HSE06+D3(BJ) predicts that Zn2TeCl2 (C2/m) has a volume of the unit cell (10 atoms) of 232.7 Å³.

r2SCAN+rVV10 predicts that Na3Nb3MoTe8 (P63/mmc) has a volume of the conventional unit cell (30 atoms) of 779.7 Å³.

r2SCAN gives CaMgS2 (P4/mmm) a volume of the conventional unit cell (Z = 1) of 82.39 Å³.

rev-vdW-DF2 gives Y3InN2 (P63/mmc) a volume of the conventional unit cell (12 atoms) of 225.4 Å³ and a volume per atom of 18.78 Å³.

BKS (force field) predicts that silicon dioxide (Pccn) has a volume of the conventional unit cell (24 atoms) of 327.4 Å³.

PBE gives VMoO5 (P4/n) a unit cell volume of 212.5 Å³ and a number of formula units Z of 2.

r2SCAN predicts that CuSc2ZrO (P4/mmm) has a unit cell volume of 81.46 Å³ and a number of formula units Z of 1.

r2SCAN predicts that HgCr4Se8 (F-43m) has a cell volume V (52 atoms) of 1171 Å³ and a volume per atom of 22.52 Å³.